{"compound": "cubic PbS(111)/α-BaCu2Se2(101) heterojunction", "method": "r²SCAN+rVV10 with HSE06 band edges", "barrier height for holes going from PbS to BaCu2Se2 [eV]": -0.0781, "barrier height for electrons going from BaCu2Se2 to PbS [eV]": -1.32}
{"compound": "monoclinic La2Si2O7(001)/rhombohedral RbErO2(10-11) heterojunction", "method": "r²SCAN+rVV10 with HSE06 band edges", "remark": "4f levels left out", "barrier height for holes going from La2Si2O7 to RbErO2 [eV]": -1.15, "barrier height for electrons going from RbErO2 to La2Si2O7 [eV]": 0.708}
{"compound": "cubic ZnTe(100)/cubic PbTiO3(100) heterojunction", "method": "r²SCAN+rVV10 with HSE06 band edges", "barrier height for holes going from ZnTe to PbTiO3 [eV]": 2.06, "barrier height for electrons going from PbTiO3 to ZnTe [eV]": 1.39}
{"compound": "α-CaF2(111)/rhombohedral NaTmS2(0001) heterojunction", "method": "r²SCAN+rVV10 with HSE06 band edges", "remark": "4f levels left out", "barrier height for holes going from CaF2 to NaTmS2 [eV]": -5.00, "barrier height for electrons going from NaTmS2 to CaF2 [eV]": 1.33}
{"compound": "tetragonal Ca3BN3(110)/hexagonal MgTe(11-20) heterojunction", "method": "r²SCAN+rVV10 with HSE06 band edges", "barrier height for holes going from Ca3BN3 to MgTe [eV]": 1.34, "barrier height for electrons going from MgTe to Ca3BN3 [eV]": -0.486}
{"compound": "orthorhombic Sr2Nb2O7(010)/tetragonal Pb2ZrTiO6(110) [perovskite (100)] heterojunction", "method": "r²SCAN+rVV10 with HSE06 band edges", "barrier height for holes going from Sr2Nb2O7 to Pb2ZrTiO6 [eV]": -1.87}
{"compound": "orthorhombic perovskite BaTiO3(100)/hexagonal MoSe2(0001) heterojunction, lattice match 2", "method": "r²SCAN+rVV10 with HSE06 band edges", "barrier height for holes going from BaTiO3 to MoSe2 [eV]": -1.80, "barrier height for electrons going from MoSe2 to BaTiO3 [eV]": 0.314}
{"compound": "rhombohedral NaN3(01-12)/zircon-type HfSiO4(101) heterojunction", "method": "r²SCAN+rVV10 with HSE06 band edges", "barrier height for holes going from NaN3 to HfSiO4 [eV]": 1.53, "barrier height for electrons going from HfSiO4 to NaN3 [eV]": -0.53}